DFT results

Crystal, Space group, Functional, Result
rutile titanium dioxide, P4₂/mnm, SevenNet-l3i5 (machine-learned potential), unit cell volume (Z = 2) 64.21 Å³; volume per atom 10.70 Å³
Ag₂NiF₈, P-1, r²SCAN+U, unit-cell volume (Z = 1) 147.9 Å³; volume per atom 13.45 Å³
Ir₄Ru, I4/m, DFT-r2SCAN, conventional cell volume 141.4 Å³; number of atoms in the cell 10
Na₂CdGeSe₄, I-42m, r²SCAN+rVV10, cell volume 453.4 Å³; number of atoms in the cell 16
Sc5Mg4Zn, P4/mmm, DFT-r2SCAN, cell volume 222.8 Å³; number of atoms in the cell 10
iron(II) sulfide, P6₃/mmc, DFT-HSE06, unit cell volume 52.37 Å³; number of formula units Z 2
SrNi₂Sb₂, P-4m2, MACE-MPA-0 (machine-learned potential), unit-cell volume (Z = 1) 114.3 Å³
NaLiFe2S4, P21, DFT-r2SCAN, conventional cell volume (16 atoms) 343.2 Å³
BaPd₂P₄, I4/mmm, DFT-HSE06, cell volume V 277.9 Å³; number of atoms in the cell 14; volume per atom 19.85 Å³
Ti₃NbRu₄, Pmmm, DFT-r2SCAN, volume of the unit cell 118.1 Å³; number of formula units Z 1; volume per atom 14.76 Å³
zinc arsenide, Pn-3m, DFT-PBEsol, conventional cell volume 198.8 Å³; number of atoms in the cell 10
NaLiCu2H4, I-42m, DFT-HSE06, cell volume V 158.7 Å³; number of formula units Z 2